| formula | space group | system | method | result |
|---|---|---|---|---|
| Ca$_3$Zn$_2$Si$_4$ | C2/m | - | DFT (r2SCAN) | real part of the dielectric constant at a wavelength of 633 nm 11; imaginary part of the relative permittivity at 633 nm 12 |
| CsFeNpS3 | Cmcm | - | r2SCAN+rVV10 | D(E$_F$) with spin-orbit interaction 0.11 per eV per atom |
| Zn2GeSiP4 | I-4 | - | DFT (r2SCAN) | mass density 3.80 g cm⁻³; E$_{hull}$ (compound itself excluded from the hull) 0 meV per atom; cohesive energy 3.48 eV/atom |
| Na$_3$Sr$_3$AlAs$_4$ | P6$_3$mc | - | r2SCAN+rVV10 | hole effective mass in the ab plane 1.4 m_e; effective hole mass along the crystallographic c axis 0.29 m_e |
| SrCaGe$_2$(001) surface | Pmc2$_1$ | a half layer of Ca termination above Ge | DFT (r2SCAN) | work function φ 2.90 eV |
| Li2B2S5 | Cmcm | Sb substituting for S (site 1 of 3), 1 in 30 | hybrid DFT (HSE06) | calculated largest eigenvalue gap in the neighborhood of the Fermi level 1.484 eV; calculated energy of the lowest unoccupied state relative to the highest occupied state 1.462 eV; net magnetic moment of the simulation cell (spin only) 1 μB; largest atomic spin magnetic moment 0.192 μB |
| cubic perovskite CaPdH$_3$ | - | - | DFT (r2SCAN) | intraband plasma frequency 5.74 eV; v$_F$,rms 10.1 ×10⁵ m/s; product of electrical resistivity ρ and carrier mean free path λ 15.1 ×10⁻¹⁶ Ω m² |
| Nb$_3$V(PO$_4$)$_6$ | P1 | - | r2SCAN+U | V local moment 1.54 μB |
| EuHfS$_3$ | Pnma | - | DFT (r2SCAN) | bulk-to-shear modulus ratio 1.81; longitudinal wave speed c$_L$ 4.64 km s⁻¹; transverse wave speed c$_T$ 2.61 km s⁻¹; Debye sound velocity v$_D$ 2.91 km s⁻¹; Θ$_D$ 306 K; glass limit of κ$_{lat}$ 0.69 W m-1 K-1 |
| C3H9B3Cl9N3Si3 | R3c | - | r2SCAN+rVV10 | ΔE(VB1–VB2) 0.00 eV |
| Sr2Ca2Bi2O | I4/mmm | electrons | HSE06 + SOC | thermoelectric power (TEP) at 600 K with doping of 1e+18 per cubic centimetre -415 uV/K; thermoelectric power (TEP) at 600 K with doping of 1e+19 per cubic centimetre -225 uV/K; thermoelectric power (TEP) at 600 K with doping of 1e+20 per cubic centimetre -81 uV/K |
| SrGaSi | P-6m2 | Ge$_{Ga}$ center, site fraction 1/8 | hybrid DFT (HSE06) | density of electronic states g(E) within roughly 0.4 eV on either side of the Fermi level 0.323 states/eV per atom |